Calculated properties

Al6Ga2Co [P-62m]; PBEsol; cell volume per atom: 15.6 Å³ per atom
MoB-type tungsten monoboride; PBEsol+SOC; room-temperature resistivity: 17.0 μΩ cm [experiment: WB (β, orthorhombic Bf CrB-type, Cmcm): resistivity = 25 μΩ cm]
Ga3Zn2Sr [P6/mmm]; r2SCAN; ratio of absorption cross-section to particle volume for a small sphere suspended in water at wavelengths of 400 to 700 nm: 11 μm²/μm³; ratio of absorption cross-section to particle volume for a small sphere suspended in water at wavelengths of 700 to 1350 nm: 3.6 μm²/μm³
SnCrGeO6 [P42nm]; r²SCAN+U and HSE06; frequency of the strongest IR mode: 457 cm⁻¹; maximum IR mode intensity: 3250 km/mol; total integrated IR intensity: 11349 km/mol; highest polar longitudinal optical phonon frequency: 810 cm⁻¹
Cu3TlSe2 [C2/m]; r2SCAN; electron DOS mass mde: 0.74 m0; effective density of states in the conduction band at 300 K: 1.6e+19 per cm³; energy separation to the next conduction band: 0.53 eV; hole effective mass: 0.50 m0; m*_DOS,h: 1.7 m0; 300 K effective density of valence-band states NV: 5.6e+19 per cm³
Cr2ScYO8 [F222]; r²SCAN+U; electron effective mass along the a axis: 2.4 m0; me* along b: 5.6 m0; effective electron mass in the c direction: 6.0 m0
Tl8HfMo6O24 [C2/m]; r2SCAN; Mo 4d electron count per atom (filled states): 3.4; DOS-weighted average of E − E_VBM over occupied Mo 4d states: -3.99 eV; O 2p electron count per atom (filled states): 4.7; DOS-weighted average of E − E_VBM over occupied O 2p states: -2.33 eV
FePaP2O8 [P-1]; HSE06; calculated Eg (direct): 2.97 eV
PdRhY3 [P-1]; r2SCAN; stiffness matrix element C45: 6.2 GPa; stiffness matrix element C46: 0.8 GPa; stiffness matrix element C56: 3.0 GPa
TlK2Rb3Cl6 [C2/m]; r²SCAN+rVV10; E above hull: 11 meV atom⁻¹; cohesive energy per atom: 3.31 eV per atom; D_calc: 3.16 g/cm^3; DFT+SOC formation energy: -2.080 eV per atom
CuGeNS [P63mc]; BEEF-vdW; minimum optical phonon frequency ω_min at the Γ point (imaginary modes negative): -177.0 cm⁻¹
BaCuSe2O6 [Pmn21]; r2SCAN; electron DOS mass mde: 3.7 m0; effective density of states in the conduction band at 300 K: 1.8e+20 per cm³; energy separation to the next conduction band of the same spin: 0.05 eV; separation between the spin-up and spin-down conduction band minima: 2.46 eV; hole effective mass: 3.0 m0; m*_DOS,h: 4.6 m0
Ga2IrSr8 [C2/m]; r2SCAN; ratio of absorption cross-section to particle volume for a small sphere suspended in water at wavelengths of 400 to 700 nm: 28 μm²/μm³; ratio of absorption cross-section to particle volume for a small sphere suspended in water at wavelengths of 700 to 1350 nm: 7.4 μm²/μm³
TiCo2Ge [Fm-3m]; r2SCAN; logarithmic volume derivative of the magnetic moment: 1.39; bulk modulus: 198 GPa
PuSc2Na3Se6 [C2/m]; r2SCAN; Pu atomic magnetic moment μ(Pu): 4.79 Bohr magnetons
half-Heusler ScPdSb [F-43m]; r2SCAN; D_calc: 7.11 g/cm^3; energy above the convex hull of competing phases: -202 meV atom⁻¹; cohesive energy per atom: 4.69 eV per atom
Pd3CoMoP5 [P21/m]; r²SCAN+rVV10; calculated energy band gap: 0.00 eV
a-Ge50Se39Si11; r²SCAN+rVV10 (remark: a learned potential made the glass); electronic dielectric constant: 12.0; static dielectric constant (electronic + ionic): 19.1
PuMnCeO6 [P42nm]; HSE06; max. abs. magnetic moment per Mn atom (within atomic spheres): 3.38 Bohr magnetons; max. abs. magnetic moment per Pu atom (within atomic spheres): 2.88 Bohr magnetons; max. abs. magnetic moment per O atom (within atomic spheres): 0.12 Bohr magnetons
YTaO4 [P21/c], holes; HSE06+SOC; absolute Seebeck coefficient S(T = 300 K) at doping level N = 1e+18 cm⁻³: 702 uV/K; absolute Seebeck coefficient S(T = 300 K) at doping level N = 1e+19 cm⁻³: 504 uV/K; absolute Seebeck coefficient S(T = 300 K) at doping level N = 1e+20 cm⁻³: 310 uV/K; absolute Seebeck coefficient S(T = 300 K) at doping level N = 1e+21 cm⁻³: 143 uV/K
MoV3S5Se3 [P3m1]; PBEsol; magnetic moment per atom: 0.20 Bohr magnetons per atom
AlInZnO4 [Cmcm], 300 K; r2SCAN; κ_lat (a axis): 14 W/(m K); κL along b: 16 W/(m K); lattice thermal conductivity along the c axis: 21 W/(m K)
Pd3Ni3V2 [Pmmm], 1/1 SL; r2SCAN; mean density of states in a window of roughly ±0.4 eV centred on EF: 0.858 states/eV per atom; electron spin polarization in an energy window around EF: 26.46 %; maximum local spin moment: 1.322 Bohr magnetons
TaCo2As2 [P-3m1]; HSE06; minimum optical phonon frequency ω_min at the Γ point (imaginary modes negative): 134.8 cm⁻¹